Simulation summary

Compound & Space group & Functional & Result \\
\hline
Ca$_4$Pd$_3$Ge & Pmm2 & DFT-r2SCAN & mean atoms-in-molecules (AIM) charge on Ca 1.35 e; mean atoms-in-molecules (AIM) charge on Pd -1.42 e; mean atoms-in-molecules (AIM) charge on Ge -1.16 e \\
Ba$_6$Sr$_2$CaZn$_3$ & Cmm2 & DFT-r2SCAN & formation energy per atom -0.07 eV/atom \\
MgTa4VO12 & P1 & r²SCAN+U & Λ$_{50}$ (r2SCAN+U phonon BTE, 300 K) 44.8 nm; relative weight of four-phonon processes in the scattering of heat-conducting phonons at 300 K (r2SCAN+U Boltzmann transport) 5.3 % \\
CaAg5Ga2 & Immm & DFT-r2SCAN & width of the hyperbolic frequency range 0.00 eV; average interband contribution to Im(ε) in the 800–2500 nm range 41 \\